Calculations on Cl at infinite dilution in hexagonal Al3C5Hf3 (space group P6_3/mmc, hexagonal) with DFT (r2SCAN) yield a C-site substitutional solution enthalpy of Cl of 1.33 eV, an E_sol(Cl_C) at the solubility limit of 3.69 eV and a volume change per Cl atom substituting for C of 11.0 Å³.